First-principles data

Within r²SCAN, Ba₄Bi₂Se in I4̄2d is found to have a magnetic moment per formula unit of 0.00 μB.
orthorhombic lanthanum vanadite was studied in r²SCAN, where its total magnetic moment per formula unit equals 0.00 μB.
Within HSE, YHf₄Co₅ in P4/mmm (remark: another spin order may be lower) is found to have a net moment of 4.24 μB/formula unit.
Ra₃Al₂Ge₂ in Immm was studied in r²SCAN, where its total spin moment per formula unit equals 0.00 μB.
Sr3Fe2O5Br2 in I4/mmm was studied in r2SCAN+U+rVV10, where its total magnetic moment per formula unit equals 0.00 μB.
Within r2SCAN+rVV10, RbIr4Al3Sn in P4/nmm is found to have a total magnetic moment of 0.00 μB/formula unit.
ScTiAg₄ in P4/mmm was studied in r²SCAN (remark: other calculations of this phase find no net moment), where its magnetic moment equals 0.79 μB/formula unit.
Ba₄P₆N₁₂S in I4̄3m was studied in r2SCAN+rVV10, where its total spin moment per formula unit equals 0.00 μB.
Within r²SCAN, Eu3PbO in Pm-3m is found to have a total spin moment of 21.01 μB per formula unit.
BaEuAl₄O₈ in P3̄1m was studied in r²SCAN, where its total spin moment per formula unit equals 7.0 μB.
Within GGA-PBE, NaBH₄ (sodium borohydride) in Ama2 is found to have a magnetic moment of 0.00 μB/formula unit.
Be₁₂GeSi₈B₃C₉N₃ in P31m was studied in r²SCAN, where its total spin moment equals 0.00 μB per formula unit.
Li₃Mg₂Ni₂RuO₈ in Cmm2 was studied in r2SCAN+U, where its magnetic moment per formula unit equals 0.00 μB.
BiO(IO₃) (bismuth oxyiodate) in P2₁ was studied in HSE, where its net magnetic moment equals 0.00 μB per formula unit.
Ni2Pt9CuZn3Al in P4/mmm was studied in r²SCAN, where its magnetic moment equals 0.00 μB/formula unit.
Mn₂RuGe in I4̄m2 was studied in r²SCAN, where its magnetic moment per formula unit equals 0.02 μB.
Within AM05, Mn₂RuCoGe₂ in P6̄m2 (remark: another spin order may be lower) is found to have a total magnetic moment per formula unit of 5.68 μB.
Nb3Mn8Al in P3m1 was studied in GGA-PBE (remark: other calculations of this phase find no net moment), where its net magnetic moment equals 1.09 μB per formula unit.
NiPSe₃ (nickel phosphorus triselenide) in R3̄ was studied in TM (remark: not the ground state), where its total spin moment per formula unit equals 2.00 μB.
Within r2SCAN+rVV10, Li₂PbNpBr₈ in P1̄ is found to have a magnetic moment of 3.0 μB per formula unit.
Within HSE12s, Cs₂Cu₂CrTe₄ in C2/m is found to have a magnetic moment of 2.71 μB/formula unit.
CuCd₂As₂O₈ in P1̄ was studied in LDA+U (remark: other calculations of this phase find no net moment), where its magnetic moment equals 1.00 μB/formula unit.
Y4IrTe3 in Cmmm was studied in r2SCAN+rVV10, where its total magnetic moment per formula unit equals 0.00 μB.
Eu₂Cu(SO₄)₂(TeO₃)₂ in P1̄ was studied in r²SCAN, where its total spin moment per formula unit equals 13.00 μB.
Within HSE, Rb₂CoO₃ in Cmme is found to have a net moment of 0.00 μB/formula unit.
Within GGA-PBE, TmCrO3 in Pnma (remark: 4f moments left out) is found to have a net magnetic moment of 0.00 μB per formula unit.
Within r²SCAN, Ta₅Ge in P3̄c1 is found to have a total magnetic moment per formula unit of 0.00 μB.
LiSr3IrO6 in C2/c was studied in r²SCAN, where its total spin moment per formula unit equals 0.00 μB.
Within HSEsol, KNa₂Ge₃S₆ in P1̄ is found to have a net magnetic moment of 0.00 μB/formula unit.
Ti₅Ga₃O in P6₃/mcm was studied in r²SCAN, where its net moment per formula unit equals 0.00 μB.
C40 niobium disilicide was studied in r²SCAN, where its total spin moment per formula unit equals 0.00 μB.
Within r²SCAN, LaF₃ (lanthanum fluoride) in P6₃/mmc is found to have a magnetic moment of 0.00 μB per formula unit.